Calculated properties

At the BEEF-vdW level, Co3Ru [P-6m2, no. 187] (remark: other calculations of this phase find no net moment) shows a magnetic moment of 4.38 μB/formula unit.
At the r²SCAN+U level, Ti3V5O16 [Cm, no. 8] shows a magnetic moment per formula unit of 5.00 μB.